r2SCAN shifted to the HSE06 gap gives AgCuZrSe3 (Cmcm) a na(589 nm) of 4.37, a nb(589 nm) of 3.76 and a real part of the refractive index for E ∥ c at 589 nm of 5.01. r2SCAN shifted to the HSE06 gap predicts that O3PbTi (No. 148) has a n⊥c (λ = 589 nm) of 2.31 and a real part of the refractive index for E ∥ c at 589 nm of 2.23. In experiments on O3PbTi (P4mm), the refractive index is 2.5637 (at 1152 nm, in the basal plane, 298 K) and the refractive index is 2.7744 (at 488 nm, along c, 298 K).